DFT results

Compound	Space group	System	Theory	Remark	Result
OPScSr	Pmc2₁, no. 26	-	DFT (r2SCAN)	-	electric field gradient Vzz at Sr -3.85 ×10²¹ V/m²; Sr quadrupolar asymmetry parameter ηQ 0.54; magnitude of e²qQ/h at the Sr site 28.4 MHz; highest pure quadrupole resonance frequency of strontium 4.62 MHz; electric field gradient Vzz at Sc -4.68 ×10²¹ V/m²; Sc quadrupolar asymmetry parameter ηQ 0.98
tetragonal Ga₂AsP (100) [zincblende (110)]/tetragonal Pb₂ZrTiO₆ (110) [perovskite (100)] heterointerface	-	-	r2SCAN+rVV10 with HSE06 band edges	-	valence band offset ΔEv (positive if lower in Pb₂ZrTiO₆) 1.86 eV
ordered MgSn₀.₅Si₀.₅As₂	I4̄, no. 82	antisite magnesium on the tin sublattice (MgSn)	r2SCAN+rVV10 with HSE06 band edges	further charges may be stable	unpaired-electron count n_unp at a net charge of -1 1; unpaired-electron count n_unp at a net charge of -2 0.00
m-O₂Zr	-	tantalum-oxygen pair (Ta_Zr–Oᵢ)	hybrid DFT (HSE06)	-	metastable (0/-) level relative to the valence band maximum 1.84 eV; metastable (0/-) level's depth below the conduction band minimum 3.36 eV
ordered Ga₀.₅Al₀.₅Te	P6̄m2, no. 187	600 K	r2SCAN+rVV10	-	third- to second-order force ratio F3/F2 in percent at classical thermal displacements 25; percentage share of four-phonon interactions in the scattering of heat-conducting phonons 21; percentage contribution of tunneling to thermal conductivity 1
cesium sodium yttrium antimonide (Cs₂NaYSb₂)	Ibam, no. 72	300 K	r2SCAN+rVV10	-	median speed of heat-carrying phonons along the highest-κ direction 1.2 km/s; median heat-carrier lifetime in the most thermally conductive direction 14 ps
palmierite-type Ba3Nb2O8	R-3m	electrons	r2SCAN + SOC	-	300 K Seebeck coefficient when doped to 1e+18 carriers per cubic centimeter -433 μV K⁻¹; 300 K Seebeck coefficient when doped to 1e+19 carriers per cubic centimeter -251 μV K⁻¹; 300 K Seebeck coefficient when doped to 1e+20 carriers per cubic centimeter -160 μV K⁻¹; 300 K Seebeck coefficient when doped to 1e+21 carriers per cubic centimeter -107 μV K⁻¹
silver niobium sulfide (Ag₇NbS₆)	Pc, no. 7	-	HSE06, of the electrons alone, at long wavelengths	-	birefringence δ 0.036; optical refractive index 2.537
cesium strontium manganese bromide (CsSrMn₂Br₈)	P3̄, no. 147	-	hybrid DFT (HSE06)	-	size of the largest magnetic moment inside any manganese atomic sphere 4.29 μ_B
Ga₉O₂S₁₃Tl₃	P6̄, no. 174	-	DFT (r2SCAN)	-	K0 38 GPa
ordered In₀.₂₅Ga₀.₇₅P	P3m1, no. 156	biaxially strained by -2% in the (101̄0) plane	HSEsol	-	theoretical band gap Eg 1.44 eV
PaCo3	Pm-3m	-	DFT (r2SCAN)	-	K0 181 GPa
intermetallic Ta₃Cu₂	I4/mmm, no. 139	under 4 GPa pressure	optB88-vdW	-	mean density of states in a window of roughly ±0.2 eV centred on EF 0.577 states/eV per atom
trigonal Ge₂Sb₂Te₅ (0001)/rhombohedral BaGeF₆ (112̄0) heterointerface	-	-	r2SCAN+rVV10 with HSE06 band edges	-	valence band offset ΔEv (positive if lower in BaGeF₆) 6.08 eV; conduction band offset ΔEc (positive if lower in BaGeF₆) -2.14 eV
C₆Ge₃Pb	R3m, no. 160	-	vdW-DF2	-	mean atomic volume 13.5 Å³/atom
ordered Zr₀.₅Ti₀.₅O₂	C2/m, no. 12	-	DFT (r2SCAN)	-	C46 -7.9 GPa